r2SCAN gives Sr$_3$In$_3$Sn$_8$ [Immm] an E$_{hull}$ of 118 meV atom⁻¹, a cohesive energy (E$_{coh}$) of 3.05 eV/atom, a total DOS at the Fermi energy of 0.46 per eV per atom, a band-structure Sommerfeld coefficient γ$_{band}$ of 15.3 mJ/(mol K²), a D$_{calc}$ of 6.12 g/cm3 and a formation energy per atom including spin-orbit coupling of -0.289 eV/atom.

r2SCAN+U predicts that Ni$_5$CrO$_4$(BO$_3$)$_2$ [Pmc2$_1$] has an E$_{hull}$ of 0.0 meV atom⁻¹, a total DOS at the Fermi energy of 0.03 per eV per atom, a band-structure Sommerfeld coefficient γ$_{band}$ of 1.4 mJ/(mol K²) and a D$_{calc}$ of 5.29 g/cm3.

r2SCAN+rVV10 predicts that Cl6 Rb2 Rh1 [Fm-3m] has an E$_{hull}$ of 0.0 meV atom⁻¹, a cohesive energy (E$_{coh}$) of 3.24 eV/atom, a total DOS at the Fermi energy of 0.74 per eV per atom, a band-structure Sommerfeld coefficient γ$_{band}$ of 15.66 mJ/(mol K²) and a D$_{calc}$ of 3.49 g/cm3.

r2SCAN predicts that Sc3Ru2Ga4 [C2/m] has an E$_{hull}$ of 40 meV atom⁻¹, a cohesive energy (E$_{coh}$) of 4.66 eV/atom, a total DOS at the Fermi energy of 0.32 per eV per atom, a band-structure Sommerfeld coefficient γ$_{band}$ of 6.75 mJ/(mol K²) and a D$_{calc}$ of 6.70 g/cm3.

r2SCAN gives HfGaSn [Cmcm] an E$_{hull}$ of 72 meV atom⁻¹, a cohesive energy (E$_{coh}$) of 4.49 eV/atom, a total DOS at the Fermi energy of 0.44 per eV per atom, a band-structure Sommerfeld coefficient γ$_{band}$ of 3.15 mJ/(mol K²), a D$_{calc}$ of 10.1 g/cm3 and a formation energy per atom including spin-orbit coupling of -0.337 eV/atom.

r2SCAN predicts that Ti8AlC4 [I4/m] has a phonon contribution to the entropy (T = 50 K) of 6 J/(mol K), a phonon contribution to the entropy (T = 100 K) of 43 J/(mol K), a phonon contribution to the entropy (T = 200 K) of 144 J/(mol K), a phonon contribution to the entropy (T = 298 K) of 234 J/(mol K), a phonon contribution to the entropy (T = 600 K) of 429 J/(mol K) and a phonon contribution to the entropy (T = 1000 K) of 586 J/(mol K).

r2SCAN gives SmZrF$_7$ [P2$_1$] a heat capacity at 50 K and constant volume of 47.7 J/(mol K), a heat capacity at 100 K and constant volume of 107.1 J/(mol K), a heat capacity at 200 K and constant volume of 166.5 J/(mol K), a heat capacity at 298 K and constant volume of 191.7 J/(mol K), a heat capacity at 600 K and constant volume of 215.1 J/(mol K) and a heat capacity at 1000 K and constant volume of 221.4 J/(mol K).

PBEsol+DMFT predicts that NbS$_2$ [R$\bar{3}$m] has a Sommerfeld coefficient of 5.265 mJ/(mol K²). As measured, NbS2 (phase not stated) has a Sommerfeld coefficient of 10.71 mJ/(mol K²).

r2SCAN gives Ca$_2$Pt$_3$Al$_9$ [C2/c] an E$_{hull}$ of 0.0 meV atom⁻¹, a cohesive energy (E$_{coh}$) of 4.69 eV/atom, a total DOS at the Fermi energy of 0.16 per eV per atom, a band-structure Sommerfeld coefficient γ$_{band}$ of 5.2 mJ/(mol K²), a D$_{calc}$ of 6.36 g/cm3 and a formation energy per atom including spin-orbit coupling of -0.864 eV/atom.

r2SCAN gives CoPd3 [Pmm2] an E$_{hull}$ of 61 meV atom⁻¹, a cohesive energy (E$_{coh}$) of 4.22 eV/atom, a total DOS at the Fermi energy of 0.94 per eV per atom, a band-structure Sommerfeld coefficient γ$_{band}$ of 8.88 mJ/(mol K²) and a D$_{calc}$ of 10.99 g/cm3.

r2SCAN gives La$_2$Pd$_4$CuP$_3$ [P$\bar{4}$m2] an E$_{hull}$ of 86 meV atom⁻¹, a cohesive energy (E$_{coh}$) of 4.82 eV/atom, a total DOS at the Fermi energy of 0.36 per eV per atom, a band-structure Sommerfeld coefficient γ$_{band}$ of 8.4 mJ/(mol K²) and a D$_{calc}$ of 7.99 g/cm3.

r2SCAN, quasi-harmonic to first order, at constant pressure, with the electrons' part, if any predicts that Rh$_4$As$_3$ [Pnma] has a r2SCAN isobaric heat capacity at room temperature of 168.7 J/(mol K).